CsCO3 (R-3c) by TM → unit cell volume (hexagonal axes, Z = 6) 690.4 Å³
HfSi2O6 (Cm) by MACE-MPA-0 (machine-learned potential) → unit cell volume (Z = 2) 178.9 Å³, volume per atom 9.939 Å³
Ag6SeF12 (R-3) by r2SCAN → unit cell volume (hexagonal axes) 856.1 Å³, number of formula units Z 3, volume per atom 15.02 Å³
Ni$_{2}$AuZn (P4/mmm) by r2SCAN → unit cell volume 51.32 Å³, number of formula units Z 1, volume per atom 12.83 Å³
ZnW2O5 (Cmmm) by r2SCAN → unit cell volume 193.0 Å³, number of formula units Z 2
Ba$_{2}$MgIrO$_{6}$ (Fm$\bar{3}$m) by MACE-MPA-0 (machine-learned potential) → cell volume V (40 atoms) 551.3 Å³
Ti$_{2}$W$_{2}$CN$_{3}$ (Pmm2) by r2SCAN → conventional cell volume 81.00 Å³, number of atoms in the cell 8
InGaSTe (Pmn21) by MACE-MPA-0+D3(BJ) (machine-learned potential) → unit cell volume (8 atoms) 201.8 Å³, volume per atom 25.22 Å³